Sr$_2$ZrMnO$_6$ (Fm$\bar{3}$m, #225) / vdW-DF (remark: not the ground state) / net magnetization 0.3 μ_B/atom
Na$_2$LaIrO$_6$ (P2$_1$/c, #14) / r²SCAN / net magnetization 0.0 μ_B/atom
YMnPdSi$_2$, (100) surface slab, roughly 8 angstroms thick / SOGGA / net magnetization 0.6 μ_B/atom
Cd$_2$O(OH)F (C2/m, #12) / r2SCAN+rVV10 / net magnetization 0.0 μ_B/atom
Mn$_2$GeSe$_4$ (I$\bar{4}$2m, #121) / PBEsol+U / net magnetization 0.0 μ_B/atom
La3Co4Ga2 (C2/m) / r²SCAN / net magnetization 0.0 μ_B/atom
Ta$_5$Cr$_4$Mn (P4/mmm, #123) / r²SCAN / net magnetization 0.0 μ_B/atom
Lu$_2$MgS$_4$ (Pnma, #62) / r²SCAN / net magnetization 0.0 μ_B/atom